Computed values

We ran r2SCAN on InPd6Mg in I4mm, #107 and found that its bare Drude plasma energy is 3.77 eV, its lowest principal unscreened plasma frequency is 3.37 eV, its plasmonic quality factor −ε1/ε2 at 633 nm is 0.39, its solar absorptance of an opaque sample is 35 %, its visible transmittance T_vis at a film thickness of 10 nm is 23 % and its bandwidth of hyperbolic dispersion is 0.00 eV. When In3Pd12Hf in P4/mmm, #123 is calculated with r2SCAN, the bare Drude plasma energy is 3.74 eV, the lowest principal unscreened plasma frequency is 2.59 eV, the plasmonic quality factor −ε1/ε2 at 633 nm is 0.06, the solar absorptance of an opaque sample is 40 %, the visible transmittance T_vis at a film thickness of 10 nm is 16 % and the bandwidth of hyperbolic dispersion is 0.00 eV. When AuPt3Sr2Sb4 in P-4m2, #115 is calculated with r2SCAN, the bare Drude plasma energy is 4.14 eV, the lowest principal unscreened plasma frequency is 3.28 eV, the lowest-energy plasmon is 13.58 eV, the plasmonic quality factor −ε1/ε2 at 633 nm is 0.20, the solar absorptance of an opaque sample is 43 % and the visible transmittance T_vis at a film thickness of 10 nm is 37 %. When Sn4CuCa in Cmcm, #63 is calculated with r2SCAN, the bare Drude plasma energy is 5.76 eV, the lowest principal unscreened plasma frequency is 3.15 eV, the lowest-energy plasmon is 13.11 eV, the plasmonic quality factor −ε1/ε2 at 633 nm is 0.51, the solar absorptance of an opaque sample is 28 % and the visible transmittance T_vis at a film thickness of 10 nm is 17 %. We ran r2SCAN on Ag4SbTe in P4/mmm, #123 and found that its bare Drude plasma energy is 3.61 eV, its lowest principal unscreened plasma frequency is 2.54 eV, its lowest-energy plasmon is 11.74 eV, its solar absorptance of an opaque sample is 54 %, its visible transmittance T_vis at a film thickness of 10 nm is 37 % and its bandwidth of hyperbolic dispersion is 0.03 eV. We ran r2SCAN+rVV10 on Ag2TeSe2 in C2/m, #12 and found that its bare Drude plasma energy is 3.19 eV, its lowest principal unscreened plasma frequency is 1.92 eV, its lowest-energy plasmon is 13.93 eV, its solar absorptance of an opaque sample is 57 % and its bandwidth of hyperbolic dispersion is 0.00 eV. We ran r2SCAN on Zn2AuMg in Pmmn, #59 and found that its bare Drude plasma energy is 6.78 eV, its lowest principal unscreened plasma frequency is 5.80 eV, its lowest-energy plasmon is 12.14 eV, its plasmonic quality factor −ε1/ε2 at 633 nm is 0.25, its solar absorptance of an opaque sample is 27 % and its visible transmittance T_vis at a film thickness of 10 nm is 14 %. When GaFeV2 in F-43m, #216 is calculated with r2SCAN, the bare Drude plasma energy is 1.51 eV, the lowest-energy plasmon is 16.64 eV, the solar absorptance of an opaque sample is 44 %, the visible transmittance T_vis at a film thickness of 10 nm is 18 % and the ⟨ε2^inter⟩ (800–2500 nm) is 32. We ran r2SCAN on Ag3Y2La3 in Immm, #71 and found that its bare Drude plasma energy is 3.24 eV, its lowest principal unscreened plasma frequency is 2.36 eV, its lowest-energy plasmon is 10.82 eV, its plasmonic quality factor −ε1/ε2 at 633 nm is 0.29, its solar absorptance of an opaque sample is 40 % and its visible transmittance T_vis at a film thickness of 10 nm is 30 %. When AgCuHf in P4/nmm, #129 is calculated with r2SCAN, the bare Drude plasma energy is 3.60 eV, the lowest principal unscreened plasma frequency is 2.94 eV, the lowest-energy plasmon is 11.56 eV, the solar absorptance of an opaque sample is 47 %, the visible transmittance T_vis at a film thickness of 10 nm is 21 % and the bandwidth of hyperbolic dispersion is 0.00 eV. When GaRhMg4 in I4/mcm, #140 is calculated with r2SCAN, the bare Drude plasma energy is 5.25 eV, the lowest principal unscreened plasma frequency is 4.99 eV, the lowest-energy plasmon is 12.41 eV, the plasmonic quality factor −ε1/ε2 at 633 nm is 0.67, the solar absorptance of an opaque sample is 31 % and the visible transmittance T_vis at a film thickness of 10 nm is 29 %. We ran r2SCAN on AuPd2Sc2 in C2/c, #15 and found that its bare Drude plasma energy is 3.31 eV, its lowest principal unscreened plasma frequency is 2.41 eV, its lowest-energy plasmon is 11.31 eV, its plasmonic quality factor −ε1/ε2 at 633 nm is 0.02, its solar absorptance of an opaque sample is 45 % and its visible transmittance T_vis at a film thickness of 10 nm is 32 %. When GaZn2Ir4Zr in P4/mmm, #123 is calculated with r2SCAN, the bare Drude plasma energy is 4.88 eV, the lowest principal unscreened plasma frequency is 4.72 eV, the lowest-energy plasmon is 19.90 eV, the solar absorptance of an opaque sample is 48 %, the visible transmittance T_vis at a film thickness of 10 nm is 21 % and the bandwidth of hyperbolic dispersion is 0.00 eV. When Sn2Pd5 in Cccm, #66 is calculated with r2SCAN, the bare Drude plasma energy is 3.89 eV, the lowest principal unscreened plasma frequency is 3.45 eV, the plasmonic quality factor −ε1/ε2 at 633 nm is 0.38, the solar absorptance of an opaque sample is 36 %, the visible transmittance T_vis at a film thickness of 10 nm is 27 % and the bandwidth of hyperbolic dispersion is 0.00 eV. When Y6C2TeS3 in C2/m, #12 is calculated with r2SCAN, the bare Drude plasma energy is 2.94 eV, the lowest principal unscreened plasma frequency is 2.16 eV, the lowest-energy plasmon is 16.77 eV, the solar absorptance of an opaque sample is 67 %, the visible transmittance T_vis at a film thickness of 10 nm is 59 % and the bandwidth of hyperbolic dispersion is 0.23 eV. When CuIrSr6 in C2/m, #12 is calculated with r2SCAN+rVV10, the bare Drude plasma energy is 2.54 eV, the lowest principal unscreened plasma frequency is 2.39 eV, the lowest-energy plasmon is 5.75 eV, the plasmonic quality factor −ε1/ε2 at 633 nm is 0.64, the solar absorptance of an opaque sample is 43 % and the visible transmittance T_vis at a film thickness of 10 nm is 51 %. When Ni2ScGe2Si in I4/mmm, #139 is calculated with r2SCAN, the bare Drude plasma energy is 4.48 eV, the lowest principal unscreened plasma frequency is 3.74 eV, the lowest-energy plasmon is 17.44 eV, the solar absorptance of an opaque sample is 43 %, the visible transmittance T_vis at a film thickness of 10 nm is 24 % and the bandwidth of hyperbolic dispersion is 0.00 eV. When Ga6RuSr2 in P-3m1, #164 is calculated with r2SCAN, the bare Drude plasma energy is 3.43 eV, the lowest principal unscreened plasma frequency is 3.26 eV, the lowest-energy plasmon is 13.38 eV, the plasmonic quality factor −ε1/ε2 at 633 nm is 0.52, the solar absorptance of an opaque sample is 34 % and the visible transmittance T_vis at a film thickness of 10 nm is 25 %. When Ni4PdSe8 in C2/m is calculated with r2SCAN, the bare Drude plasma energy is 2.97 eV, the lowest principal unscreened plasma frequency is 2.72 eV, the lowest-energy plasmon is 20.21 eV, the plasmonic quality factor −ε1/ε2 at 633 nm is 0.45, the solar absorptance of an opaque sample is 40 % and the visible transmittance T_vis at a film thickness of 10 nm is 30 %. When Sn2Ru2Mg in P4/mbm, #127 is calculated with r2SCAN, the bare Drude plasma energy is 3.78 eV, the lowest principal unscreened plasma frequency is 3.52 eV, the lowest-energy plasmon is 1.00 eV, the transparency window width above the plasmon energy is 0.00 eV, the solar absorptance of an opaque sample is 50 % and the visible transmittance T_vis at a film thickness of 10 nm is 33 %. We ran r2SCAN on IrW in P4/mmm, #123 and found that its bare Drude plasma energy is 7.35 eV, its lowest principal unscreened plasma frequency is 6.76 eV, its lowest-energy plasmon is 9.22 eV, its solar absorptance of an opaque sample is 38 %, its visible transmittance T_vis at a film thickness of 10 nm is 15 % and its bandwidth of hyperbolic dispersion is 0.00 eV. We ran r2SCAN on MnNbTi in Imma, #74 and found that its bare Drude plasma energy is 3.59 eV, its lowest principal unscreened plasma frequency is 3.03 eV, its lowest-energy plasmon is 18.04 eV, its plasmonic quality factor −ε1/ε2 at 633 nm is 0.04, its solar absorptance of an opaque sample is 39 % and its visible transmittance T_vis at a film thickness of 10 nm is 16 %. We ran r2SCAN on BaPd4CuSb2 in R-3m and found that its bare Drude plasma energy is 4.10 eV, its lowest principal unscreened plasma frequency is 1.28 eV, its lowest-energy plasmon is 11.66 eV, its plasmonic quality factor −ε1/ε2 at 633 nm is 0.02, its solar absorptance of an opaque sample is 41 % and its visible transmittance T_vis at a film thickness of 10 nm is 33 %. We ran r2SCAN on SnNi2Tm6 in Immm, #71 and found that its bare Drude plasma energy is 1.59 eV, its lowest-energy plasmon is 13.65 eV, its plasmonic quality factor −ε1/ε2 at 633 nm is 0.11, its solar absorptance of an opaque sample is 44 %, its visible transmittance T_vis at a film thickness of 10 nm is 27 % and its bandwidth of hyperbolic dispersion is 0.00 eV.